crystal & space group & functional & remark & result \\
\hline
NaLiGa$_2$Te$_4$ & I$\bar{4}$2m & DFT-PBEsol & - & unit cell volume 503.8 Å³; number of formula units Z 2 \\
LaNi$_2$O$_4$ & C2/c & r2SCAN+U & - & volume of the unit cell (Z = 4) 336.3 Å³; volume per atom 12.01 Å³ \\
BaMnAs & P4/nmm & SevenNet-0 (machine-learned potential) & doubtful: it relaxed to a cell whose proportions differ from the given one's by over 8% & unit cell volume 187.2 Å³; number of atoms in the cell 6 \\
Ga$_4$N$_2$PAs & Amm2 & DFT-r2SCAN & - & volume of the unit cell (16 atoms) 255.8 Å³ \\
LaZn4Ga2 & Cmmm & DFT-r2SCAN & - & cell volume V 251.7 Å³; number of formula units Z 2; volume per atom 17.98 Å³ \\
MnFe$_2$Ni$_2$ & R$\bar{3}$m & r2SCAN+rVV10 & - & unit cell volume (hexagonal axes, 15 atoms) 176.9 Å³ \\
In$_4$BSc$_3$N$_8$ & P3m1 & DFT-r2SCAN & - & conventional cell volume 226.3 Å³; number of atoms in the cell 16 \\
HfSnO4 & Cmmm & DFT-PBEsol & - & conventional cell volume 147.8 Å³; number of formula units Z 2 \\